Compound	Space group	Theory	Result	expt.
Ni5Ir	P-62m	r2SCAN with spin–orbit coupling	magnetocrystalline anisotropy K -11.8 MJ/m³; magnetocrystalline anisotropy energy -0.83 meV per magnetic atom; spin contribution to the magnetization 0.80 T	-
V6PtAs	Pm-3	r2SCAN with spin–orbit coupling	magnetocrystalline anisotropy K 0.14 MJ/m³; magnetocrystalline anisotropy energy 0.048 meV per magnetic atom	-
Fe4Ir2GaSi	P-4m2	r2SCAN with spin–orbit coupling	magnetocrystalline anisotropy K 1.31 MJ/m³; magnetocrystalline anisotropy energy 0.21 meV per magnetic atom; μ₀H_a 2.6 T; magnetic hardness parameter 1.01; upper limit of the energy product 321 kJ/m³; spin contribution to the magnetization 1.27 T	-
NiPd2Pt	P4/mmm	r2SCAN with spin–orbit coupling	magnetocrystalline anisotropy K 3.14 MJ/m³; magnetic hardness parameter 5.04; upper limit of the energy product 31 kJ/m³; spin contribution to the magnetization 0.39 T	-
C10H12FeN6O2PdS4	P-1	r2SCAN with spin–orbit coupling	magnetocrystalline anisotropy K 0.28 MJ/m³; magnetocrystalline anisotropy energy 0.76 meV per magnetic atom	-
CoPt2	I4/mmm	r2SCAN with spin–orbit coupling	magnetocrystalline anisotropy K -2.00 MJ/m³; magnetocrystalline anisotropy energy -0.53 meV per magnetic atom; spin contribution to the magnetization 0.77 T	-
FeIr3	Cmmm	r2SCAN with spin–orbit coupling	magnetocrystalline anisotropy K 2.81 MJ/m³; magnetocrystalline anisotropy energy 0.97 meV per magnetic atom	-
Ca3F7	C2/m	r2SCAN with spin–orbit coupling	magnetocrystalline anisotropy K 0.022 MJ/m³; magnetocrystalline anisotropy energy 0.018 meV per magnetic atom; spin contribution to the magnetization 0.09 T	-
NaMnSb	P4/nmm	r2SCAN with spin–orbit coupling	magnetocrystalline anisotropy K 0.92 MJ/m³; magnetocrystalline anisotropy energy 0.43 meV per magnetic atom	-
CrCo2Rh	I-4m2	r2SCAN with spin–orbit coupling	magnetocrystalline anisotropy K -0.63 MJ/m³; magnetocrystalline anisotropy energy -0.064 meV per magnetic atom; spin contribution to the magnetization 0.23 T	-
Co4Ni	I4/m	r2SCAN with spin–orbit coupling	magnetocrystalline anisotropy K -0.68 MJ/m³; magnetocrystalline anisotropy energy -0.045 meV per magnetic atom; spin contribution to the magnetization 1.75 T	Co0.8Ni0.2 (alloy, hcp, P63/mmc): magnetic anisotropy constant 0.17 MJ/m³ (single crystal, K1 (Ku1), minor fcc phase present, torque magnetometry); Ni0.2Co0.8 (alloy, hcp, P63/mmc): saturation magnetisation 1.635 T
MnCu4Au5	P4/mmm	r2SCAN with spin–orbit coupling	magnetocrystalline anisotropy K -0.85 MJ/m³; magnetocrystalline anisotropy energy -0.79 meV per magnetic atom; spin contribution to the magnetization 0.33 T	-